r2SCAN+rVV10 gives AlBa₂S₄ [P-1, No. 2] an average QTAIM atomic volume of Ba of 26.5 Å^3, an average QTAIM atomic volume of Al of 5.2 Å^3 and an average QTAIM atomic volume of S of 32.6 Å^3.